First-principles data

BaAl$_{2}$ZrO$_{6}$ in Imm2; DFT-PBE; unit cell volume (20 atoms) 225.7 Å³
Cd$_{8}$S$_{4}$Te$_{3}$Se in P3m1; DFT-PBE; unit-cell volume 482.8 Å³; number of atoms in the cell 16; volume per atom 30.17 Å³
AgZn in P4/mmm; DFT (LDA); unit cell volume 29.04 Å³; number of formula units Z 1
InGaPSb in P3m1; DFT-PBE; unit cell volume 113.4 Å³; number of formula units Z 1
scandium(III) selenide (Sc$_{2}$Se$_{3}$) in R$\bar{3}$; DFT-PBEsol; conventional cell volume (hexagonal axes, Z = 6) 712.2 Å³; volume per atom 23.74 Å³
NbNi$_{3}$Si$_{2}$ in C2/m; DFT (r2SCAN); cell volume V 446.1 Å³; number of formula units Z 6; volume per atom 12.39 Å³
antifluorite potassium telluride; WC; cell volume V 535.2 Å³; number of atoms in the cell 12; volume per atom 44.60 Å³
K$_{2}$HfWO$_{6}$ in Fm$\bar{3}$m; r2SCAN50; cell volume V 498.1 Å³; number of formula units Z 4